At the r²SCAN+U level, the CoRuF$_6$ (01$\bar{1}$2) surface [R$\bar{3}$] (top layer a half layer of F, then 2 F, CoRu, 2 F, 2 F and 2 F) shows a filled surface states above valence top of 0.25 eV and a tensile surface stress averaged over directions of 0.5 N/m.
At the r²SCAN level, the (001) surface of orthorhombic-I ZrO2 [Pbca] (ending in O over Zr) shows a filled surface states above valence top of 0.12 eV and a tensile surface stress averaged over directions of -0.2 N/m.
According to r²SCAN, a (0001)-oriented surface of lanthanum fluoride (LaF$_3$) [P$\bar{3}$c1] (top layer 3 F, then F) has a filled surface states above valence top of 0.21 eV and a tensile surface stress averaged over directions of 1.5 N/m.
At the r²SCAN level, the ScAl(BO$_3$)$_2$ (2$\bar{1}$$\bar{1}$6) surface [R$\bar{3}$] (top layer O, then B, O, O, O, ScAl and O) shows a filled surface states above valence top of 0.73 eV and a tensile surface stress averaged over directions of 1.1 N/m.
At the r²SCAN+rVV10 level, the (10-10) surface of BaSrAs2 [P-62m] (ending in Ba over 2 As) shows a filled surface states above valence top of 0.43 eV and a tensile surface stress averaged over directions of -0.1 N/m.
According to r²SCAN, the SrCa$_2$O$_3$ (10$\bar{1}$2) surface [P$\bar{3}$m1] (top layer SrCa$_2$O$_3$, then SrCa$_2$O$_3$) has a filled surface states above valence top of 0.14 eV, an empty surface states below conduction bottom of 0.56 eV and a tensile surface stress averaged over directions of 1.9 N/m.
At the r²SCAN level, the (010) surface of orthorhombic Y2Mo3O12 [Pbcn] (ending in 2 O over 2 O, Mo and 2 Mo) shows a filled surface states above valence top of 2.10 eV and a tensile surface stress averaged over directions of 0.1 N/m.
At the r²SCAN level, the (110) surface of Bi2O3 [P-421c] (ending in O over Bi) shows a filled surface states above valence top of 0.16 eV and a tensile surface stress averaged over directions of 0.0 N/m.